Simulation summary

## La5Ge3 (space group P63/mcm)
AM05 results
spin moment of La: 0.00 μB